[PW91] Heusler CuRh2Sn (space group Fm-3m, #225): volume of the conventional unit cell = 241.8 Å³, number of atoms in the cell = 16, volume per atom = 15.11 Å³
[GGA-PBEsol] CSSc4Te (space group Imma, #74): volume of the conventional unit cell (Z = 4) = 603.3 Å³
[GGA-PBE] LaCuPb (space group P63/mmc): volume of the conventional unit cell = 156.9 Å³, number of formula units Z = 2
[GGA-PBEsol] BeC4Mg3N8 (space group I222, #23): volume of the conventional unit cell = 404.9 Å³, number of atoms in the cell = 32
[GGA-PBEsol] AuMg2PtSb2 (space group P-4m2, #115): volume of the conventional unit cell (Z = 1) = 128.5 Å³
[GGA-PBEsol] TlPbI2Br (space group Pmmm): volume of the conventional unit cell = 203.6 Å³, number of formula units Z = 1, volume per atom = 40.71 Å³
[r²SCAN] Fe6Ge6Ni (space group Immm, #71): volume of the conventional unit cell = 349.9 Å³, number of formula units Z = 2, volume per atom = 13.46 Å³
[HSE06+D3] GaN2Nb (space group R3m, #160): volume of the conventional unit cell (hexagonal axes, Z = 3) = 128.0 Å³
[DFT-LDA] Cd4SSe3 (space group Pmm2, #25): volume of the conventional unit cell = 211.7 Å³, number of formula units Z = 1
[r²SCAN+rVV10] IrNa2O6Ru (space group R-3, #148): volume of the conventional unit cell (hexagonal axes, 60 atoms) = 731.4 Å³
[r²SCAN] Co2Fe3Ni3 (space group P4mm, #99): volume of the conventional unit cell = 88.86 Å³, number of atoms in the cell = 8
[HSE06+D3] ClScSe (space group Pmmn, #59): volume of the conventional unit cell (Z = 2) = 152.2 Å³, volume per atom = 25.36 Å³
[r²SCAN] GeNbRh (space group F-43m, #216): volume of the conventional unit cell = 209.7 Å³, number of formula units Z = 4
[r²SCAN] AsF6Na (space group Cm, #8): volume of the conventional unit cell (Z = 2) = 250.4 Å³, volume per atom = 15.65 Å³
[r²SCAN] TaPt5Zn4 (space group P4/mmm): volume of the conventional unit cell = 145.7 Å³, number of formula units Z = 1
[PET-OMat-S (machine-learned potential)] PtSiTa (space group Pnma, #62): volume of the conventional unit cell (12 atoms) = 183.6 Å³, volume per atom = 15.30 Å³
[GGA-PBEsol] Co (space group Fm-3m): volume of the conventional unit cell = 41.45 Å³, number of atoms in the cell = 4, volume per atom = 10.36 Å³
[GGA-PBEsol] MAX-phase CGaMo2: volume of the conventional unit cell (8 atoms) = 104.3 Å³, volume per atom = 13.04 Å³
[rev-vdW-DF2] 1T-Te2Ti (space group P-3m1, #164): volume of the conventional unit cell (Z = 1) = 79.99 Å³
[PET-OMat-S (machine-learned potential)] Al2As3In2N (space group Pmm2, #25): volume of the conventional unit cell (Z = 1) = 178.8 Å³, volume per atom = 22.35 Å³
[EAM (force field)] Mo4Ta3Ti (space group Cmm2, #35): volume of the conventional unit cell (Z = 2) = 266.0 Å³
[r²SCAN] GeO4Si (space group I-4, #82): volume of the conventional unit cell = 183.4 Å³, number of formula units Z = 2
[vdW-DF3-opt2] sillenite Bi12O20Ti: volume of the conventional unit cell = 1059 Å³, number of formula units Z = 2, volume per atom = 16.05 Å³
[r²SCAN+U] betaII-Li2O4SiZn: volume of the conventional unit cell (Z = 2) = 161.0 Å³, volume per atom = 10.06 Å³
[r²SCAN+rVV10] AsCdS3 (space group C2/m, #12): volume of the conventional unit cell = 460.8 Å³, number of formula units Z = 4
[GGA-PBEsol] half-Heusler CoNbSb: volume of the conventional unit cell = 205.4 Å³, number of formula units Z = 4
[PET-OMat-S (machine-learned potential)] TaTiMo4 (space group P-3m1): volume of the conventional unit cell (6 atoms) = 96.96 Å³
[EAM (force field)] Ni2Pd5 (space group C2/m, #12): volume of the conventional unit cell = 194.5 Å³, number of atoms in the cell = 14
[B3LYP] I3NaV (space group P63/mmc, #194) (remark: not the ground state): volume of the conventional unit cell (Z = 2) = 407.6 Å³
[MACE-MPA-0 (machine-learned potential)] rock-salt ErS (remark: not the ground state): volume of the conventional unit cell (Z = 4) = 163.0 Å³
[GGA-PBEsol] H4La4S2SeTe (space group C2/m, #12): volume of the conventional unit cell = 452.0 Å³, number of formula units Z = 2
[r²SCAN] Ir2Mo3NiSi3 (space group P3m1, #156): volume of the conventional unit cell (9 atoms) = 143.1 Å³, volume per atom = 15.89 Å³